DFT results

MgHg3Se4 (magnesium mercury selenide) (space group #7), +1% [001] uniaxial strain by DFT (r2SCAN) => d_max from Hg to its first coordination shell 2.694 Å, average lateral strain -0.365 %